Computed values

r²SCAN run on Y5Ga6 (Cmmm) finished: compression modulus = 74 GPa